1. Y2Ni3 [Immm]: r2SCAN meta-GGA optical dielectric constant (real part, 633 nm) -3.3, Im(ε) at 633 nm 23
2. V11Mo (001) surface [Immm], 12.6 Å film: HSE06 hybrid DFT WF 4.97 eV
3. CoPdNi2 [P3m1]: r2SCAN meta-GGA electronic density of states near the Fermi level (within about 0.2 eV) 1.217 states/eV per atom, average Fermi velocity 2.850 10⁵ m/s, near-EF spin polarization -76.13 %, highest spin moment of any atom 2.094 μ_B
4. SrAl4O7(110) with an InSe(0001) [P-6m2] overlayer, lattice match 2: r²SCAN+rVV10 work of interfacial separation 0.401 J/m^2, shortest distance across the interface 2.60 Å, interface dipole potential step ΔV -0.301 eV